compound	case	functional	calculated excitation energy of the lowest bright exciton (using the G0W0 quasiparticle gap) [eV]
bertrandite (Be4Si2O7(OH)2)	gap: G0W0	the Bethe-Salpeter equation (on r2SCAN's bands, from G0W0's gap)	8.93